DFT results

According to r2SCAN+rVV10, Bi₂Cu₂InO₄Te₂ [I4/mmm, No. 139] has a real dielectric function ε1(633 nm) of 7.6 and an imaginary permittivity ε″ at 633 nm of 2.2.
At the PET-OMAD-S (machine-learned potential) level, Ba2Mg2PbGe [Imma] shows an E_f of -0.52 eV atom⁻¹.
According to PET-MAD, harmonic, on a structure that the potential relaxed and DFT didn't, Ti₂Si₅ [Pmmn, No. 59] has a lowest Γ-point optical phonon frequency from a machine-learned potential (negative if imaginary) of 39 1/cm, a highest Γ-point phonon frequency without LO-TO splitting (machine-learning potential) of 455 1/cm, a lowest cell-doubling zone-boundary phonon frequency (MLIP, imaginary modes shown as negative) of -15 1/cm, a most negative phonon frequency (MLIP, 0 if no imaginary modes) of -15 1/cm and a phonon ω_max (MLIP) of 460 1/cm.
According to r2SCAN, La₆PdIn₃ [P2₁/m, No. 11] has a product of resistivity and electron mean free path along the least favourable axis of 46.1 ×10⁻¹⁶ Ω m².
At the r2SCAN level, CrCo7 [P-6m2] shows a μ_0M_s of 1.09 T and a spin polarization at EF of -63 %.
At the r2SCAN level, NiCu₂ [Cm, No. 8] shows a μ_0M_s of 0.072 T and a spin polarization at EF of -21 %.
At the r2SCAN level, Fe₃Se₄ [C2/m, No. 12] shows a relative change in magnetic moment per unit volumetric strain, (dM/M)/(dV/V) of 0.13.
According to r2SCAN+rVV10, Cs₃KAu₆S₅ [P31m, No. 157] has a Vzz(Cs) of 4.55 ×10²¹ V/m², an asymmetry parameter of the electric field gradient at Cs of 0.91, a magnitude of the Cs quadrupole coupling constant of 0.377 MHz, a max. NQR freq. (Cs) of 0.074 MHz, a Vzz(K) of -1.42 ×10²¹ V/m² and an asymmetry parameter of the electric field gradient at K of 0.00.
At the r2SCAN level, a (111) slab of Mn₂VAl [Fm3̄m, No. 225] (V termination above Mn) shows a WF of 3.78 eV.
According to r2SCAN+rVV10, dinickel boride (211) deposited on SrCaGe(001) has a closest atomic contact across the interface of 2.25 Å and a potential step due to the interface dipole of 2.74 eV.
At the PBEsol level, GdKSe₂ [R3̄m, No. 166] (lattice parameters set to GdTlSe₂ values) shows a net spin moment of 1.75 μ_B/atom.
At the r2SCAN+rVV10 with HSE06 band edges level, Pm-3m TmIn3(110) on I-42d CuInSe2(110) (remark: this method failed a lab check: a barrier's change between two metals on one substrate; 4f levels left out) shows an n-type SBH of -0.15 eV and a p-type SBH of 0.89 eV.
At the r2SCAN+rVV10 level, Tl3Y2BiSe6 [C2/m] shows a Vzz(Y) of 0.86 ×10²¹ V/m², an asymmetry parameter of the electric field gradient at Y of 0.03, a Vzz(Bi) of -7.26 ×10²¹ V/m², an asymmetry parameter of the electric field gradient at Bi of 0.05, a magnitude of the Bi quadrupole coupling constant of 74.1 MHz and a max. NQR freq. (Bi) of 12.3 MHz.
At the r2SCAN+U+rVV10 level, Rb₃TiBr₆ [P2₁/c, No. 14] shows a distance to the convex hull of 18 meV/atom and a theoretical density of 3.67 g/cm³.
At the r2SCAN level, AcCu₂GeSi [I4mm, No. 107] shows an Ac 6d orbital occupancy per atom of 2.4, a centre of gravity of the occupied Ac 6d states with respect to the Fermi energy of -3.18 eV, an Ac 5f orbital occupancy per atom of 0.5, a centre of gravity of the occupied Ac 5f states with respect to the Fermi energy of -3.51 eV, a Cu 3d orbital occupancy per atom of 9.7 and a centre of gravity of the occupied Cu 3d states with respect to the Fermi energy of -3.36 eV.
According to r2SCAN+rVV10 with HSE06 band edges, antimony on the arsenic site in Ca₆Sb₂AsP [P2₁/c, No. 14] has an unpaired-electron count n_unp at a net charge of +1 of 1 and an unpaired-electron count n_unp at a net charge of 0 of 0.00.
According to r2SCAN, a neutral tin vacancy defect in Zr₃SnO₈ [I4̄2m, No. 121] (μ_Sn at the Sn-rich limit) (remark: Another defect let the crystal relax to a form that is 2 meV per atom lower, so the crystal is unstable at 0 K) has an unrelaxed defect formation energy of 11.52 eV and a change in net magnetic moment of 2 μB.
According to r2SCAN, TiNi3Zn2 [P4/mmm] has a Ti 3d PDOS at EF (states/eV/Ti atom) of 0.98, a Ni 3d PDOS at EF (states/eV/Ni atom) of 0.41 and a Zn 3d PDOS at EF (states/eV/Zn atom) of 0.007.
According to TM, wurtzite-derived Mg₂PN₃ (-1% isotropic strain within the (100) plane) has an energy difference ΔE with respect to the unstrained lattice of 2.009 meV/atom and a mean in-plane stress (negative in compression) of -2.780 GPa.
According to r2SCAN+rVV10, MgAlPO [I4̄m2, No. 119] has a theoretical density of 2.65 g/cm³, an energy relative to the most stable decomposition products of 221 meV/atom and a cohesive energy of 4.65 eV atom⁻¹.
According to r2SCAN+rVV10 shifted to the HSE06 gap, Tl2NpGeSe4 [P2/m] has a static index of refraction (electronic only) of 3.29, a high-frequency dielectric constant ε∞ of 10.8, an index of refraction at 589 nm of 3.94, a Δn (long-wavelength limit) of 0.096, a birefringence at 589 nm of 0.364 and an E_onset (direct absorption, α = 1/μm) of 1.34 eV.
According to HSE06 + spin-orbit coupling, the junction between Zn₀.₀₆₂₅Cd₀.₉₃₇₅Se and Hg₀.₃₇₅Zn₀.₁₈₇₅Cd₀.₃₁₂₅Mg₀.₁₂₅Se on InP(001) has a conduction band offset Ec(Hg₀.₃₇₅Zn₀.₁₈₇₅Cd₀.₃₁₂₅Mg₀.₁₂₅Se) − Ec(Zn₀.₀₆₂₅Cd₀.₉₃₇₅Se) of -0.234 eV, a valence band offset Ev(Zn₀.₀₆₂₅Cd₀.₉₃₇₅Se) − Ev(Hg₀.₃₇₅Zn₀.₁₈₇₅Cd₀.₃₁₂₅Mg₀.₁₂₅Se) of -0.138 eV, a calculated energy gap of Zn₀.₀₆₂₅Cd₀.₉₃₇₅Se of 1.36 eV and a calculated energy gap of Hg₀.₃₇₅Zn₀.₁₈₇₅Cd₀.₃₁₂₅Mg₀.₁₂₅Se of 0.983 eV.
According to the study of doping limits (r2SCAN, against HSE06's band edges), Lu₂ZrO₅ [Cmcm, No. 63] has an n-type Fermi-level limit below EC of 0.83 eV and a p-type pinning level E_pin − E_VBM of 2.10 eV.
According to PBEsol, CaTa₂O₆ [P4/mmm, No. 123] has a calculated electronic band gap of 2.07 eV. In experiments on CaTa2O6 (phase not stated), the band gap is 4.0 eV.
According to r2SCAN, CaYHf8C3N7 [R3m] has a net spin moment of 0.00 μ_B/atom.
According to r2SCAN+U, Co₂(AsO₄)Cl [P2₁/m, No. 11] has a Co 3d orbital occupancy per atom of 7.2, a mean energy of the filled cobalt 3d states measured from the valence band edge of -2.50 eV, an As 4s orbital occupancy per atom of 0.5, a mean energy of the filled arsenic 4s states measured from the valence band edge of -9.22 eV, an As 4p orbital occupancy per atom of 1.2 and a mean energy of the filled arsenic 4p states measured from the valence band edge of -5.26 eV.
At the HSE06 level, BaMgH₄ [Cmcm, No. 63] shows a calculated minimum direct band gap of 3.60 eV and a calculated band gap including spin-orbit coupling of 3.28 eV.
At the r2SCAN+rVV10 level, a gallium selenide/WSSe van der Waals heterostructure shows a binding energy per unit area of 14.7 meV Å⁻², an interface spacing of 3.59 Å and an interface dipole barrier of -0.00449 eV.
At the r2SCAN level, Ti₂W₇ [P3̄m1, No. 164] shows an E_f of -0.07 eV atom⁻¹.
At the r2SCAN shifted to the HSE06 gap level, ThZr₂F₁₂ [C2/m, No. 12] shows a real part of the refractive index for E ∥ a at 589 nm of 1.57, a refractive index along the b axis at 589 nm of 1.58 and a refractive index at 589 nm normal to the ab plane of 1.58.
According to r2SCAN, CaYAuSe3 [P21/m] has an elastic constant C44 of 25.1 GPa, an elastic constant C55 of 14.0 GPa, an elastic constant C66 of 31.5 GPa, an elastic constant C15 of -4.5 GPa, an elastic constant C25 of 5.9 GPa and an elastic constant C35 of 8.7 GPa.
At the r2SCAN level, Ca₄RuZn [C2/c, No. 15] shows a ratio of absorption cross-section to particle volume for a small sphere suspended in water at wavelengths of 400 to 700 nm of 36 μm²/μm³ and a ratio of absorption cross-section to particle volume for a small sphere suspended in water at wavelengths of 700 to 1350 nm of 5.8 μm²/μm³.